{"formula": "Fr2EuCl4", "sg": "I4/mmm", "xc": "HSE06 hybrid DFT", "calculated band gap [eV]": 2.61}
{"formula": "AgGa2AsTe2", "sg": "I-4m2", "xc": "MS2", "remark": "doubtful: the gap is so narrow that the bands may be crossed or inverted", "calculated band gap [eV]": 0.10}